Simulation summary

crystal & symmetry & theory & remark & result \\
\hline
B2 ScPt & - & PET-OMAD-S (machine-learned potential) & - & Hill-averaged shear modulus G_H 40.79 GPa; E_VRH 111.3 GPa; elastic modulus C11 168.4 GPa; elastic modulus C12 121.6 GPa; elastic modulus C44 59.24 GPa; Voigt-Reuss-Hill Poisson ratio ν_VRH 0.365 \\
CrB-type scandium monosilicide & - & PET-OMAD-S (machine-learned potential) & - & Hill-averaged shear modulus G_H 69.78 GPa; E_VRH 170.7 GPa; Voigt-Reuss-Hill Poisson ratio ν_VRH 0.223; isotropic aggregate V_P 7.542 km s⁻¹; transverse wave speed c_T in a polycrystalline solid 4.503 km s⁻¹; Debye temperature from elastic constants 570.2 K \\
BeHfSi & P63/mmc & PET-OMAD-S (machine-learned potential) & - & Hill-averaged shear modulus G_H 123.2 GPa; E_VRH 287.7 GPa; elastic modulus C11 317.6 GPa; elastic modulus C12 60.62 GPa; elastic modulus C13 75.00 GPa; elastic modulus C33 248.8 GPa \\
tetragonal Ba3 S6 Y2 & I4/mmm, no. 139 & PET-MAD-S 1.6+D3(BJ) (machine-learned potential) & doubtful: the cell is unstable against strain in DFT & Hill-averaged shear modulus G_H 19.43 GPa; E_VRH 51.33 GPa; elastic modulus C11 80.82 GPa; elastic modulus C12 41.85 GPa; elastic modulus C13 25.96 GPa; elastic modulus C33 81.99 GPa \\
rocksalt scandium nitride & Fm-3m, no. 225 & DFT-r2SCAN & - & Hill-averaged shear modulus G_H 169.5 GPa; E_VRH 402.4 GPa; elastic modulus C11 420.0 GPa; elastic modulus C12 111.3 GPa; elastic modulus C44 180.4 GPa \\
cubic ordered Mg0.75Zn0.25O & Pm-3m, no. 221 & PET-OMAD-S (machine-learned potential) & - & Hill-averaged shear modulus G_H 113.5 GPa; E_VRH 279.3 GPa; maximum phonon frequency at Γ (simulation cell) 520.3 cm^-1; E_mix (ref. MgO and ZnO, both Fm-3m) -8.013 meV/atom; Voigt-Reuss-Hill Poisson ratio ν_VRH 0.231; isotropic aggregate V_P 8.548 km s⁻¹ \\
monoclinic Al2 As5 Ga2 In1 & Cm, no. 8 & SevenNet-l3i5 (machine-learned potential) & - & Hill-averaged shear modulus G_H 28.93 GPa; E_VRH 74.63 GPa; maximum phonon frequency at Γ (simulation cell) 337.5 cm^-1 \\
rhombohedral ordered Sn0.5Ge0.25Si0.25 & R3m, no. 160 & PET-OMat-S (machine-learned potential) & - & Hill-averaged shear modulus G_H 23.13 GPa; E_VRH 58.96 GPa; elastic modulus C11 70.21 GPa; elastic modulus C12 26.51 GPa; elastic modulus C13 27.47 GPa; elastic modulus C33 91.35 GPa \\